DFT results

MoSSe in P$\bar{3}$m1, two-dimensional structure, 2 layers; PBE+D3(BJ); energy of cleavage 0.5 J m⁻²
As$_4$P$_3$I$_3$ in Cm, two-dimensional structure, 4 layers; PBE+D3(BJ); energy of cleavage 0.4 J m⁻²
rhombohedral Bi$_2$Te$_3$, two-dimensional structure, 2 layers; rev-vdW-DF2; energy of cleavage 0.3 J m⁻²
MnCrAl2O4Cl4 in Fmm2, sheet, 2 layers; rVV10; energy of cleavage 0.3 J m⁻²
AlBr$_3$ in C2/m, two-dimensional structure, 3 layers; r2SCAN+rVV10; energy of cleavage 0.2 J m⁻²
MoSeTe in P6$_3$mc, two-dimensional structure, 4 layers; DFT-LDA; energy of cleavage 0.3 J m⁻²
W3MoS6Se2 in Cm, sheet, 2 layers; PBE+D3(BJ); energy of cleavage 0.6 J m⁻²
stibnite Sb2S3 in Pnma, sheet, 2 layers; r2SCAN+D3(BJ); energy of cleavage 0.5 J m⁻²
NbS$_2$ in P6$_3$/mmc, two-dimensional structure, 3 layers; PBE+D3(BJ); energy of cleavage 0.6 J m⁻²
skippenite (Bi2Se2Te) in R-3m, sheet, 1 layer; DFT-LDA; energy of cleavage 0.3 J m⁻²
CdCl$_2$ in R$\bar{3}$m, two-dimensional structure, 5 layers; MACE-MPA-0+D3(BJ) (machine-learned potential); energy of cleavage 0.2 J m⁻²
α-SnO in P4/nmm, two-dimensional structure, 3 layers; DFT-LDA; energy of cleavage 0.6 J m⁻²
InS in R3m, two-dimensional structure, 2 layers; PBE+D3(BJ); energy of cleavage 0.3 J m⁻²
GaSe in C2/m, two-dimensional structure, 3 layers; r2SCAN+D3(BJ); energy of cleavage 0.3 J m⁻²
WSTe in Cm, two-dimensional structure, 2 layers; PBE+D3(BJ); energy of cleavage 0.5 J m⁻²
BN in P$\bar{6}$m2, two-dimensional structure, 2 layers; r2SCAN+rVV10; energy of cleavage 0.4 J m⁻²